DFT results

r2SCAN meta-GGA run on Zr2Zn2Sn (Cmmm) finished: unit cell volume (10 atoms) = 188.3 Å³
r2SCAN meta-GGA run on ZnAc2O4 (P42/ncm, no. 138) finished: unit cell volume (Z = 4) = 420.3 Å³
MACE-MPA-0 (machine-learned potential) run on Bi2InAlRb2H2 (Pm, no. 6) finished: unit cell volume = 243.7 Å³, number of formula units Z = 1, volume per atom = 30.46 Å³
PET-OMat-S+D3(BJ) (machine-learned potential) run on In4Te2SeS (Pm, no. 6) finished: unit cell volume = 252.1 Å³, number of formula units Z = 1
r2SCAN meta-GGA run on CrBeKS3 (Cmcm, no. 63) finished: unit cell volume = 467.8 Å³, number of formula units Z = 4
GGA-PBE run on Cu4SnSiO8 (P2/m) finished: unit cell volume = 149.7 Å³, number of formula units Z = 1
r2SCAN meta-GGA run on NiHf2Si3 (Fmmm, no. 69) finished: unit cell volume (48 atoms) = 735.4 Å³
GGA-PBEsol run on NbAlBa3O7 (I4mm, no. 107) finished: unit cell volume = 346.4 Å³, number of formula units Z = 2